(100)-oriented orthorhombic Sc<sub>3</sub>IrO surface [Cmcm], Sc<sub>3</sub>IrO-terminated, with Sc<sub>3</sub>IrO beneath
functional: r²SCAN
isotropic surface stress f (tensile positive): 1.9 N/m

hexagonal CoAl<sub>3</sub> [P6<sub>3</sub>/mmc]
functional: r²SCAN
K<sub>0</sub>: 140 GPa

orthorhombic Fr<sub>2</sub>CuI<sub>5</sub> [Fmmm]
functional: r2SCAN+rVV10
nearest-neighbour bond length d(Cu–I): 2.44 Å
shortest I–I distance: 3.00 Å
nearest-neighbour bond length d(Fr–I): 3.94 Å

monoclinic LiBiGe<sub>2</sub>O<sub>6</sub> [C2/c]
functional: r²SCAN
energy separation ΔE to the next valence band: 0.08 eV

hexagonal Dy<sub>3</sub>CuSiSe<sub>7</sub> [P6<sub>3</sub>]
functional: r2SCAN shifted to the HSE06 gap
long-wavelength refractive index: 2.77
high-frequency dielectric constant: 7.66
index of refraction at 589 nm: 3.00
long-wavelength birefringence: 0.070
optical anisotropy Δn (589 nm): 0.108
absorption threshold for vertical transitions at α = 1 μm⁻¹: 2.89 eV

GdRh3C [Pm-3m]
functional: r²SCAN
nearest-neighbour bond length d(Rh–C): 2.08 Å
nearest-neighbour bond length d(Gd–Rh): 2.95 Å

rhombohedral Cs<sub>4</sub>ZnP<sub>2</sub> [R-3m]
functional: r2SCAN+rVV10
Bader volume averaged over Cs sites: 41.7 Å3
Bader volume averaged over Zn sites: 23.3 Å3
Bader volume averaged over P sites: 45.4 Å3

tetragonal Ba<sub>4</sub>CaF<sub>10</sub> [I4/m], temp. 300 K
functional: r²SCAN
phononic part of the thermal conductivity: 2.2 W/(m·K)
isotopically pure κ<sub>ph</sub>: 2.2 W/(m·K)
polycrystalline lattice thermal conductivity (100 nm grain size): 1.6 W/(m·K)
phononic thermal diffusivity: 1.1 mm²/s
ρc_v: 2.08 MJ/(m³ K)
heat-capacity-weighted anharmonic phonon linewidth as a percentage of frequency: 4.8

cubic Cu<sub>3</sub>MgFe<sub>4</sub>O<sub>12</sub> [Im-3]
functional: r2SCAN+U
Bader volume averaged over Cu sites: 8.9 Å3
Bader volume averaged over Mg sites: 5.8 Å3
Bader volume averaged over Fe sites: 7.1 Å3
Bader volume averaged over O sites: 11.2 Å3

Ge<sub>29</sub>Se<sub>65</sub>Te<sub>6</sub> glass
functional: r2SCAN with HSE06's shift
remark: a learned potential made the glass; this method failed a lab check: Tauc gap, between like materials
calculated band gap energy by the Tauc method: 1.423 eV

Heusler ScPd2In [Fm-3m], (100) surface, ending in half a plane of Pd over ScIn
functional: r²SCAN
isotropic surface stress f (tensile positive): 1.4 N/m

trigonal TiTaSTe<sub>3</sub> [P3m1]
functional: PBEsol+DMFT
maximum dynamically screened moment of a d shell in the paramagnetic state: 0.133 μ_B
maximum instantaneous local moment of a d shell: 1.561 μ_B
quasiparticle mass enhancement factor m*/m<sub>b</sub>: 1.055

InS [I4/mmm], electrons
functional: r2SCAN + spin-orbit coupling
remark: The undoped crystal's own electrons and holes change the coefficient by 10 μV/K or more up to 10¹⁹ per cm³ at 600 K and up to 10²⁰ at 900 K, and the second set's often at heavier doping and lower temperature too. Those values hang on the gap, and on giving electrons and holes the same relaxation time. r2SCAN usually makes a gap too narrow. HSE06 gives these bands a gap of 0.63 eV
S (900 K, doping 1e+18 cm⁻³): -22 μV/K
S (900 K, doping 1e+19 cm⁻³): -109 μV/K
S (900 K, doping 1e+20 cm⁻³): -213 μV/K
S (900 K, doping 1e+21 cm⁻³): -76 μV/K

NiCl<sub>2</sub>(0001)/Ba<sub>3</sub>Nb<sub>2</sub>O<sub>8</sub>(0001) stack
functional: r2SCAN+rVV10 with HSE06 band edges
valence band step from the substrate to the film: -2.14 eV
conduction band step from the substrate to the film: -4.09 eV

Si<sub>0.76</sub>B<sub>0.24</sub>O<sub>1.742</sub>N<sub>0.092</sub> glass
functional: r2SCAN+rVV10
remark: a learned potential made the glass
longitudinal elastic wave speed: 5.61 km/s
transverse elastic wave velocity: 3.28 km/s

monoclinic Zr<sub>8</sub>CN<sub>2</sub> [C2/m]
functional: r²SCAN
Zr 4d orbital occupancy per atom: 2.9
DOS-weighted average of E − E<sub>F</sub> over occupied Zr 4d states: -1.72 eV
C 2p orbital occupancy per atom: 3.3
DOS-weighted average of E − E<sub>F</sub> over occupied C 2p states: -2.95 eV
N 2p orbital occupancy per atom: 4.1
DOS-weighted average of E − E<sub>F</sub> over occupied N 2p states: -4.55 eV

orthorhombic CaNiIn<sub>4</sub> [Cmcm]
functional: r²SCAN
Ni NQCC (absolute value): 4.69 MHz
highest NQR transition frequency for Ni: 2.40 MHz

(010)-oriented monoclinic Sr<sub>2</sub>PdGe<sub>2</sub> surface [C2/m], thickness t = 8.8 Å
functional: GGA-PBEsol
surface energy: 0.88 J/m2

Sr4Au6AlGa [Fmm2]
functional: PET-OMAD-S (machine-learned potential)
formation enthalpy: -0.66 eV/atom

crystalline CrMo gate on a-ZrO<sub>2</sub>, with 2 interfacial O atoms per nm²
functional: r2SCAN with HSE06 band edges
remark: a learned potential made the glass; doubtful
Schottky barrier Φ<sub>p</sub>: 3.836 eV

tetragonal PbCeV₂O₈ [I4̄m2, #119]
functional: r²SCAN
energy above the convex hull: 0.0 meV per atom
energy of cohesion: 5.91 eV/atom
density: 5.48 g/cc
SOC-corrected formation energy: -2.639 eV/atom

orthorhombic Y<sub>2</sub>AuSn [Amm2]
functional: r²SCAN
magnetic moment per atom: 0.00 μB per atom

monoclinic Pt<sub>2</sub>Te<sub>3</sub>Se [C2/m]
functional: r2SCAN+rVV10
product of resistivity and electron mean free path along the least favourable axis: 29.7 ×10⁻¹⁶ Ω m²

monoclinic TiMo<sub>3</sub>W<sub>2</sub>PtAl [Pm]
functional: LDA
D(E) averaged from about 0.2 eV below to about 0.2 eV above E<sub>F</sub>: 1.034 states/eV per atom

tetragonal La<sub>2</sub>Pt<sub>3</sub>AlSi<sub>4</sub> [P-4m2]
functional: r²SCAN
product of resistivity and electron mean free path along the least favourable axis: 50.9 ×10⁻¹⁶ Ω m²

monoclinic Ag<sub>2</sub>Ni(BO<sub>3</sub>)<sub>2</sub> [C2/m]
functional: HSE
calculated band-gap energy: 1.07 eV

monoclinic BSe [C2/m]
functional: HSE06+D3
calculated band-gap energy: 2.87 eV

cubic Co<sub>2</sub>MnSe<sub>4</sub> [Fd-3m], temp. 300 K
functional: r²SCAN
phononic part of the thermal conductivity: 12 W/(m·K)
isotopically pure κ<sub>ph</sub>: 13 W/(m·K)
polycrystalline lattice thermal conductivity (100 nm grain size): 5.8 W/(m·K)
phononic thermal diffusivity: 5.9 mm²/s
ρc_v: 2.04 MJ/(m³ K)
heat-capacity-weighted anharmonic phonon linewidth as a percentage of frequency: 0.48

tetragonal Zn<sub>3</sub>BeSe<sub>4</sub> [I-42m], V<sub>Be</sub> defect
functional: r2SCAN with HSE06 band edges
ZPL (e⁻ capture at q = -1): 1.97 eV
lattice relaxation energy for electron capture by the -1 charge state: 0.34 eV
mean phonon energy E<sub>ph</sub> for capture of an electron by the -1 charge state: 20 meV
lower limit of the Huang-Rhys parameter for electron capture at q = -1: 17.1
classical ΔE<sub>b</sub> for nonradiative electron capture at charge -1: 1.96 eV
luminescence band maximum for radiative capture of an electron by the defect with charge -1: 1.63 eV

Sn2GeSi [P-4m2]
functional: GGA-PBEsol
lowest zone-center optical phonon frequency (negative if imaginary): 54.71 cm-1

monoclinic Al<sub>2</sub>Sc<sub>3</sub>N<sub>5</sub> [C2/m]
functional: PET-MAD-S 1.6 (machine-learned potential)
K<sub>0</sub>: 210 GPa

monoclinic VSnS<sub>4</sub> [P2<sub>1</sub>/c], neutral S<sub>V</sub> defect, vs. pure elements, 24 atoms/cell
functional: BLYP
remark: doubtful: it includes the strain energy of another functional's geometry
formation energy: 4.77 eV